Simulation summary

Within r2SCAN+rVV10, hexagonal Ni<sub>2</sub>P is found to have a unit cell volume of 97.20 Å³, a number of formula units Z of 3 and a volume per atom of 10.80 Å³.
S2 Si1 (space group Fdd2, no. 43) was studied in r2SCAN+rVV10, where its unit cell volume equals 1698 Å³ and its number of atoms in the cell equals 72.
Within r2SCAN+U, Co2 Cs3 F8 Tl1 (space group P-3m1, no. 164) is found to have a unit cell volume (14 atoms) of 306.2 Å³ and a volume per atom of 21.87 Å³.
Nb1 Sn1 Ti2 (space group Ama2, no. 40) was studied in MACE-MPA-0 (machine-learned potential), where its unit cell volume (Z = 4) equals 290.8 Å³.
Ag1 Ga1 S1 Se1 (space group R3m, no. 160) was studied in DFT (LDA), where its unit cell volume (hexagonal axes) equals 470.2 Å³ and its number of formula units Z equals 6.
sphalerite-type CdTe was studied in r2SCANh, where its unit cell volume (8 atoms) equals 281.5 Å³ and its volume per atom equals 35.19 Å³.
ScNbV4 (space group F-43m) was studied in DFT-PBEsol, where its unit cell volume (Z = 4) equals 365.5 Å³ and its volume per atom equals 15.23 Å³.
Within DFT-r2SCAN, Sc3MgN (space group P2/m) is found to have a unit cell volume (10 atoms) of 190.6 Å³ and a volume per atom of 19.06 Å³.
Within r2SCAN+U, B1 Co1 Mn1 O5 (space group P-1, no. 2) is found to have a unit cell volume of 135.0 Å³ and a number of atoms in the cell of 16.
Within DFT-r2SCAN, Nb1 Sn2 Ti1 (space group P6/mmm, no. 191) is found to have a unit cell volume (12 atoms) of 276.7 Å³.
Within DFT-r2SCAN, ordered Ga<sub>0.5</sub>Al<sub>0.5</sub>BAs<sub>2</sub> (space group Amm2, no. 38) is found to have a unit cell volume (16 atoms) of 288.6 Å³ and a volume per atom of 18.04 Å³.
Bi2S2Se (space group R-3m) was studied in PET-OMAD-S+D3(BJ) (machine-learned potential), where its unit cell volume (hexagonal axes, Z = 3) equals 373.1 Å³.
SnGeSi2S8 (space group P3) was studied in DFT-PBE, where its unit cell volume equals 382.9 Å³ and its number of formula units Z equals 1.
Al2 Co1 Y1 (space group Cmcm, no. 63) was studied in DFT-r2SCAN, where its unit cell volume equals 282.4 Å³ and its number of atoms in the cell equals 16.
TaPd (space group Pm-3m) was studied in LDA+SOC, where its unit cell volume (Z = 1) equals 31.78 Å³.
ordered SrS<sub>0.5</sub>Te<sub>0.5</sub> (space group R3m, no. 160) was studied in AM05, where its unit cell volume (hexagonal axes, 12 atoms) equals 380.7 Å³.
Within DFT-r2SCAN, Al1 Ir2 Zn1 (space group I4/mmm, no. 139) is found to have a unit cell volume (8 atoms) of 107.5 Å³.
Within DFT-r2SCAN, Si1 Y1 Zn1 (space group P6<sub>3</sub>/mmc, no. 194) is found to have a unit cell volume of 234.5 Å³, a number of atoms in the cell of 12 and a volume per atom of 19.54 Å³.
Within DFT-r2SCAN, L12 Pt3Zn (space group Pm-3m) is found to have a unit cell volume (4 atoms) of 59.12 Å³.
La1 O4 Pd2 (space group I4<sub>1</sub>/a, no. 88) was studied in DFT-r2SCAN, where its unit cell volume equals 363.4 Å³ and its number of formula units Z equals 4.
Within DFT-HSE06, Br2 Cl2 Li2 Mg1 (space group Cmmm, no. 65) is found to have a unit cell volume of 302.6 Å³, a number of formula units Z of 2 and a volume per atom of 21.61 Å³.
ordered Mg<sub>0.5</sub>Zn<sub>0.5</sub>O (space group Pmc2<sub>1</sub>, no. 26) was studied in PET-MAD-S 1.6 (machine-learned potential), where its unit cell volume equals 94.43 Å³, its number of atoms in the cell equals 8 and its volume per atom equals 11.80 Å³.
Within MACE-MPA-0+D3(BJ) (machine-learned potential), I3 Y1 (space group R-3, no. 148) is found to have a unit cell volume (hexagonal axes) of 996.3 Å³ and a number of atoms in the cell of 24.
F6 Pb1 W1 (space group Fm-3m, no. 225) was studied in PET-MAD-S 1.6 (machine-learned potential), where its unit cell volume equals 696.6 Å³ and its number of formula units Z equals 4.